Calculated properties

Sc2Y3S7 in #12 | DFT-r2SCAN | electric field gradient V_zz at Sc: -0.53 ×10²¹ V/m² | asymmetry parameter of the electric field gradient at Sc: 0.00 | unsigned quadrupole coupling constant (QCC) of Sc: 2.82 MHz | highest-frequency Sc NQR line: 0.604 MHz